DFT results

crystal & space group & theory & result \\
\hline
monoclinic nitryl hexafluoroarsenate & C2/m, No. 12 & r²SCAN+rVV10 & mean Bader charge (As) 3.27 e; mean Bader charge (N) 1.05 e; mean Bader charge (O) -0.07 e; mean Bader charge (F) -0.70 e \\
rhombohedral Mn$_{3}$Fe(PO$_{4}$)$_{6}$ & R3, No. 146 & r²SCAN+U & mean Bader charge (Mn) 2.17 e; mean Bader charge (Fe) 2.11 e; mean Bader charge (P) 3.90 e; mean Bader charge (O) -1.33 e \\
monoclinic Bi$_{4}$MnSe$_{7}$ & Cm, No. 8 & r²SCAN+rVV10 & mean Bader charge (Bi) 1.14 e; mean Bader charge (Mn) 1.18 e; mean Bader charge (Se) -0.82 e \\
monoclinic Hf$_{3}$Cu$_{2}$Al$_{4}$ & C2/m, No. 12 & DFT-r2SCAN & mean Bader charge (Hf) 1.18 e; mean Bader charge (Cu) -1.76 e; mean Bader charge (Al) -0.01 e \\
monoclinic Cs$_{3}$Ce$_{2}$PaSe$_{6}$ & C2/m, No. 12 & r²SCAN+rVV10 & mean Bader charge (Cs) 0.76 e; mean Bader charge (Ce) 1.76 e; mean Bader charge (Pa) 2.03 e; mean Bader charge (Se) -1.30 e \\
monoclinic La$_{4}$Ir$_{4}$Ge$_{3}$ & C2/c, No. 15 & DFT-r2SCAN & mean Bader charge (La) 1.46 e; mean Bader charge (Ir) -1.32 e; mean Bader charge (Ge) -0.19 e \\
tetragonal MgPt$_{2}$Zn & P4/mmm, No. 123 & DFT-r2SCAN & mean Bader charge (Mg) 1.64 e; mean Bader charge (Pt) -1.08 e; mean Bader charge (Zn) 0.52 e \\
M'-yttrium orthotantalate & P2/c, No. 13 & DFT-r2SCAN & mean Bader charge (Y) 2.30 e; mean Bader charge (Ta) 2.98 e; mean Bader charge (O) -1.32 e \\
Ca8Bi3Sb3 & C2 & r²SCAN+rVV10 & mean Bader charge (Ca) 1.37 e; mean Bader charge (Bi) -1.75 e; mean Bader charge (Sb) -1.91 e \\
monoclinic Ag$_{2}$Zn$_{7}$Al$_{2}$ & C2/m, No. 12 & DFT-r2SCAN & mean Bader charge (Ag) -0.63 e; mean Bader charge (Zn) -0.10 e; mean Bader charge (Al) 0.97 e \\
SrCaZn4 & F-43m & DFT-r2SCAN & mean Bader charge (Sr) 1.22 e; mean Bader charge (Ca) 1.30 e; mean Bader charge (Zn) -0.63 e \\
orthorhombic Zr$_{2}$NbAl & Cmcm, No. 63 & DFT-r2SCAN & mean Bader charge (Zr) 0.81 e; mean Bader charge (Nb) -0.60 e; mean Bader charge (Al) -1.01 e \\
orthorhombic GdUTe$_{6}$ & Amm2, No. 38 & r²SCAN+rVV10 & mean Bader charge (Gd) 1.70 e; mean Bader charge (U) 1.68 e; mean Bader charge (Te) -0.56 e \\
tetragonal RaBrF & P4/nmm, No. 129 & r²SCAN+rVV10 & mean Bader charge (Ra) 1.67 e; mean Bader charge (Br) -0.80 e; mean Bader charge (F) -0.87 e \\
monoclinic Zr$_{6}$C$_{5}$ & C2/m, No. 12 & DFT-r2SCAN & mean Bader charge (Zr) 1.76 e; mean Bader charge (C) -2.11 e \\
cubic Nb$_{6}$RhSb & Pm-3, No. 200 & DFT-r2SCAN & mean Bader charge (Nb) 0.47 e; mean Bader charge (Rh) -1.61 e; mean Bader charge (Sb) -1.21 e \\
Ag2PdF7 & C2/c & DFT-r2SCAN & mean Bader charge (Ag) 1.10 e; mean Bader charge (Pd) 1.86 e; mean Bader charge (F) -0.58 e \\
trigonal InTiTe$_{2}$ & P-3m1, No. 164 & r²SCAN+rVV10 & mean Bader charge (In) 0.49 e; mean Bader charge (Ti) 1.43 e; mean Bader charge (Te) -0.96 e \\
monoclinic Na$_{3}$U$_{2}$HfN$_{6}$ & C2/m, No. 12 & DFT-r2SCAN & mean Bader charge (Na) 0.84 e; mean Bader charge (U) 2.43 e; mean Bader charge (Hf) 2.38 e; mean Bader charge (N) -1.63 e \\
tetragonal La$_{2}$PdAl & P4/mmm, No. 123 & DFT-r2SCAN & mean Bader charge (La) 1.23 e; mean Bader charge (Pd) -1.39 e; mean Bader charge (Al) -1.07 e \\
Mg3Cr2Si3O12 & Ia-3d & r²SCAN+U & mean Bader charge (Mg) 1.79 e; mean Bader charge (Cr) 1.93 e; mean Bader charge (Si) 3.30 e; mean Bader charge (O) -1.60 e \\
monoclinic Cs$_{2}$KAsO$_{4}$ & P2$_{1}$/m, No. 11 & DFT-r2SCAN & mean Bader charge (Cs) 0.86 e; mean Bader charge (K) 0.85 e; mean Bader charge (As) 2.74 e; mean Bader charge (O) -1.33 e \\
orthorhombic AgSbOS & Pbcm, No. 57 & DFT-r2SCAN & mean Bader charge (Ag) 0.32 e; mean Bader charge (Sb) 1.80 e; mean Bader charge (O) -1.29 e; mean Bader charge (S) -0.83 e \\
rhombohedral CoSc$_{7}$Br$_{12}$ & R-3, No. 148 & r²SCAN+rVV10 & mean Bader charge (Co) -2.75 e; mean Bader charge (Sc) 1.63 e; mean Bader charge (Br) -0.72 e \\